Ru(0001) coating on Bi2O3(010) by r2SCAN+rVV10 → vertical distance across the interface 1.45 Å
Pt3Sn(111) on V2O5(001) (shcherbinaite structure) by r2SCAN+rVV10 → vertical distance across the interface 1.92 Å
Ni(001) coating on HfGeO4(112) by r2SCAN+rVV10 → vertical distance across the interface 1.48 Å
CoAl(110) coating on LiF(001) by r2SCAN+rVV10 → vertical distance across the interface 2.35 Å
Ru(0001) coating on MgSiN2(100) by r2SCAN+rVV10 → vertical distance across the interface 1.93 Å